Calculated properties

compound	symmetry	method	remark	incompressibility [GPa]
intermetallic Fe2PdMn5Co	Cm, monoclinic	PET-OMat-S (machine-learned potential)	-	118
Y3MgONSe3	P2_1/m, monoclinic	r2SCAN+rVV10	-	76
copper tantalum oxide CuTaO3	R-3c, rhombohedral	N12	-	231
spinel ZnCo2O4	-	r2SCAN+U	-	229
intermetallic CoAg3Al6	P3m1, trigonal	r2SCAN	-	111
intermetallic Ti5Co6In	P-3m1, trigonal	r2SCAN	-	162
beryllium phosphide BeP2	P4_12_12, tetragonal	r2SCAN	-	88
PdAlO2	R-3m	r2SCAN	-	207
Sr3CaRh	C2/m	r2SCAN	-	20
intermetallic CaZrZn2	P4/mmm, tetragonal	r2SCAN	-	66
intermetallic MgSc2Sn	P4/mmm, tetragonal	PET-OMat-S (machine-learned potential)	-	64
La2SiO4(CN2)	P2_1/c, monoclinic	r2SCAN	-	95
intermetallic CaLaRu2Sn2	P4mm, tetragonal	r2SCAN	-	69
SrBi2NbO6	R3	SevenNet-0 (machine-learned potential)	doubtful: it relaxed to a cell whose proportions differ from the given one's by over 8%	69
calcium tin vanadium oxide CaSnV2O8	C2/m, monoclinic	r2SCAN	-	67
manganese gallium selenide Mn5GaSe8	F-43m, cubic	r2SCAN	-	64
intermetallic Zr3Cu2In	P4/mmm, tetragonal	PET-MAD-S 1.6 (machine-learned potential)	-	99
Sr3SbO	Pm-3m, cubic	r2SCAN+rVV10	-	51
intermetallic Ca6Mg5Al	Immm, orthorhombic	r2SCAN	-	28
eta-Nb3Fe3N	-	r2SCAN	-	217
zirconium tantalum carbide ZrTa2C3	P-3m1, trigonal	PBEsol	-	307
Li4ZrNbTe2O12	P1	r2SCAN	-	124
Al4Te2Se3	C2/m, monoclinic	r2SCAN+rVV10	-	59
Ca2Zn3Ga5	P-4m2	r2SCAN	-	64